First-principles data

In2 N5 Sc2 Y1 (I4/mmm, No. 139), (110) surface, 4.6 Å film; vdW-DF3-opt2; VBM depth below vacuum 3.9 eV
Sb–CdS(0001) interface; r2SCAN with HSE06 band edges (remark: this method failed a lab check: a barrier's change between two contacts on one III–V crystal; this method failed a lab check: a barrier's change between two nitrides or other such compounds on Si or Ge); φ_Bn -0.52 eV; φ_Bp 2.68 eV
Hf2CuZn (Amm2); r²SCAN; ω_p 4.11 eV; Fermi velocity v_F (rms) 3.65 ×10⁵ m/s; product of electrical resistivity ρ and carrier mean free path λ 11.3 ×10⁻¹⁶ Ω m²; lowest plasma frequency ω_p 3.10 eV; largest principal plasma frequency 4.55 eV; resistivity–mean free path product along the best axis 8.56 ×10⁻¹⁶ Ω m²
a-Te0.67As0.33; r2SCAN+rVV10 (remark: a learned potential made the glass); vibrational specific heat (harmonic, T = 500 K) 0.224 J/g·K; vibrational specific heat (harmonic, T = 600 K) 0.224 J/g·K
Ba2 Ge1 S2 Se2 (P21/m, No. 11); r2SCAN+rVV10; E above hull 36 meV/atom; atomisation energy per atom 4.52 eV atom⁻¹; ρ_calc 4.69 g/cm3
Co2 Si1 V1 (P4/mmm, No. 123); r²SCAN; absorption cross section per particle volume (C_abs/V) for a small sphere immersed in water, 400 to 700 nm 9.7 μm²/μm³; absorption cross section per particle volume (C_abs/V) for a small sphere immersed in water, 700 to 1350 nm 4.3 μm²/μm³
Ag1 Al1 Cd2 Te4 (I-42m, No. 121); r2SCAN's bands fitted to HSE06's (with spin-orbit coupling); E_g of the adopted band structure in HSE06 with spin-orbit interaction 1.75 eV
S3 Si1 (P21/m, No. 11), at 1.5 GPa; r2SCAN+rVV10; ρ_calc 2.955 g/cm3; ⟨d_NN⟩ 2.159 Å; mean bond length between the Si site and its 4 nearest neighbours 2.348 Å